DFT results

ordered Ta$_{0.5}$Nb$_{0.5}$ON (0 1 0) surface (C2/m) / DFT (r2SCAN) / surface energy: 1.05 J/m²
palladium gold antimonide PdAuSb$_2$ (P$\bar{3}$m1) / DFT (r2SCAN) / nearest neighbours (Pd–Sb): 2.77 Å / nearest neighbours (Pd–Au): 2.79 Å